formula, symmetry, functional, result
fcc Cu, -, PBE, unit-cell volume (4 atoms) 48.31 Å³; volume per atom 12.08 Å³
BeGeSb₂, "I4̄2d, No. 122", r2SCAN+D3(BJ), unit cell volume (Z = 4) 399.0 Å³
mitrofanovite Pt₃Te₄, -, vdW-DF-cx, unit cell volume (hexagonal axes) 489.7 Å³; number of atoms in the cell 21
AlGaIn₂N₄, "Pm, No. 6", PBE, unit cell volume (8 atoms) 107.5 Å³; volume per atom 13.43 Å³